Compound, Space group, Theory, Volume-normalised absorption cross-section of a small spherical particle in water over 400–700 nm [μm²/μm³], Volume-normalised absorption cross-section of a small spherical particle in water over 700–1350 nm [μm²/μm³]
Ni2MgSi2, "I4/mmm, tetragonal", DFT-r2SCAN, 25, 3.9